crystal	space group	functional	energy above hull (E_hull) [meV atom⁻¹]	cohesive energy [eV/atom]	total DOS at the Fermi energy [per eV per atom]	band-structure Sommerfeld coefficient γ_band [mJ/(mol K²)]	calculated density [g/cm^3]
Ag1 Ba8 In2	C2/m	r²SCAN	16	2.47	0.66	17.1	4.69